| Compound | Space group | Method | Reflectivity at 450 nm [%] | Reflectivity at 550 nm [%] | Reflectivity at 633 nm [%] | Reflectivity at 650 nm [%] |
|---|---|---|---|---|---|---|
| YAl2Si2 | P-3m1 | r2SCAN meta-GGA | 47 | 46 | 44 | 45 |